Simulation summary

niobium phosphide in I41md, electron transport | HSE06+SOC | S at carrier concentration 1e+18 cm⁻³ and T = 300 K: -20 μV K⁻¹ | S at carrier concentration 1e+19 cm⁻³ and T = 300 K: -27 μV K⁻¹ | S at carrier concentration 1e+20 cm⁻³ and T = 300 K: -61 μV K⁻¹ | S at carrier concentration 1e+21 cm⁻³ and T = 300 K: -43 μV K⁻¹